Simulation summary

[DFT (PBEsol)] CdInBiTe (R3m, No. 160): volume = 36 Å³ per atom
[r²SCAN+SOC] TiRh₅Ga₄ (P4/mmm, No. 123), (110) facet, film thickness 6.2 Å: density of states within about 0.2 eV of the Fermi level = 0.573 states/eV per atom
[DFT (r2SCAN)] cobalt disulfide (Pnma, No. 62): energy above hull = 34 meV/atom, cohesive energy = 3.97 eV/atom, density = 4.68 g/cm³ [measured: CoS2 (cattierite, Pa-3): density = 4.8213 g/cm³ (X-ray density)]
[r²SCAN+SOC] MoAl₃ (C2/m, No. 12) (remark: The undoped crystal's own electrons and holes change the coefficient by 10 μV/K or more up to 10²⁰ per cm³ at 300 K, up to 10²¹ at 600 K and up to 10²¹ at 900 K, and the second set's often at heavier doping and lower temperature too. Those values, of which some even have their sign reversed, hang on the overlap, and on giving electrons and holes the same relaxation time. HSE06 gives these bands a gap of 0.09 eV): undoped carriers of each sign (300 K) = 2.6e+19 per cm³, undoped carriers of each sign (600 K) = 6.8e+19 per cm³, undoped carriers of each sign (900 K) = 1.4e+20 per cm³
[r²SCAN with HSE06 band edges] Ba₃Nb₂O₂(PO₄)₄ (P1̄, No. 2), Ba self-interstitial (Baᵢ) (remark: further charges may be stable): unpaired electrons (charge +2) = 0.00, unpaired electrons (charge +1) = 1
[DFT (r2SCAN)] Sr₃Pt₄Ga₇ (C2/m, No. 12): energy of formation = -0.8 eV per atom
[DFT (r2SCAN)] Pm₂UO₆ (Immm, No. 71): energy of formation = -3.7 eV per atom
[DFT (r2SCAN)] potassium dimesoperiodate (P6₃/mmc, No. 194): gap slope with pressure = 76.7 meV/GPa, calculated gap slope with log volume = -2.57 eV, calculated least direct gap slope with log volume = -2.57 eV, hydrostatic bulk modulus = 33.5 GPa